Formula	Space group	Functional	Remark	Result
Fe4Co3	R3m	r2SCAN	-	total spin moment per formula unit 16.53 μB
Mn2FePd9	P4/mmm	LDA	another spin order may be lower	magnetic moment per formula unit 12.93 μB